{"compound": "La2AgAu3Si4", "space_group": "P-4m2", "method": "r²SCAN", "mean ε2 over 800–2500 nm (interband only, no Drude term)": 28}
{"compound": "Pd6Cu5Te", "space_group": "Immm", "method": "r²SCAN", "mean ε2 over 800–2500 nm (interband only, no Drude term)": 46}
{"compound": "TiRhIrPt", "space_group": "Pmmm", "method": "r²SCAN", "mean ε2 over 800–2500 nm (interband only, no Drude term)": 28}
{"compound": "TaCoAl5", "space_group": "P4/mmm", "method": "r²SCAN", "mean ε2 over 800–2500 nm (interband only, no Drude term)": 24}